* Na2CuSbTe4 in I-42m, no. 121: r²SCAN+rVV10 net magnetic moment 0.00 μB per formula unit
* KF5 in Fmm2, no. 42: vdW-DF3-opt2 net magnetic moment 0.00 μB per formula unit
* Cs4NaSnWO3F9 in Pm: r²SCAN net magnetic moment 0.00 μB per formula unit
* SrGeO3 in I41/a, no. 88: r²SCAN net magnetic moment 0.00 μB per formula unit
* HfVO3 in R3c, no. 161: r²SCAN+U net magnetic moment 0.00 μB per formula unit
* MgCdSe2 in Pmc21, no. 26: r²SCANh net magnetic moment 0.00 μB per formula unit
* Cs2MoOF5 in I4mm, no. 107: DD-r²SCANH (remark: another spin order may be lower) net magnetic moment 1.00 μB per formula unit
* L11 NiCu in R-3m: PW91 net magnetic moment 0.16 μB per formula unit
* Co3NiPt4 in P4mm, no. 99: r²SCAN net magnetic moment 7.81 μB per formula unit
* Li14Cr2N8H in P-3, no. 147: r²SCAN net magnetic moment 1.0 μB per formula unit
* RbGeCl3 in R3c, no. 161: r²SCAN+rVV10 net magnetic moment 0.00 μB per formula unit
* NaBe2Bi2 in I4/mmm, no. 139: r²SCAN net magnetic moment 0.00 μB per formula unit
* CsK3ZnO3 in Cc: r²SCAN net magnetic moment 0.00 μB per formula unit
* In3GaP4 in I-42m: r²SCAN net magnetic moment 0.00 μB per formula unit
* AlSbO3 in R3m, no. 160: r²SCAN+rVV10 net magnetic moment 0.00 μB per formula unit
* LaMnO3 in C2/c: r²SCAN+U net magnetic moment 4.0 μB per formula unit
* Ba3V2O8 in R-3m, no. 166: r²SCAN+U net magnetic moment 0.00 μB per formula unit
* ilmenite-type MnSnO3 in R-3: mBJ net magnetic moment 0.00 μB per formula unit
* (C2H4O)2(Cl2) in P-1, no. 2: r²SCAN+D4 net magnetic moment 0.00 μB per formula unit
* NiFe2Se3 in Pmmn, no. 59: r²SCAN+rVV10 net magnetic moment 0.00 μB per formula unit
* Nb15VN20 in Cm, no. 8: r²SCAN net magnetic moment 0.00 μB per formula unit
* Sr5Ca3Si4 in Pm, no. 6: r²SCAN net magnetic moment 0.00 μB per formula unit
* Mn3ClF5 in Cm: r²SCANh net magnetic moment 5.00 μB per formula unit
* Al2Sb3F15 in R3, no. 146: r²SCAN net magnetic moment 0.00 μB per formula unit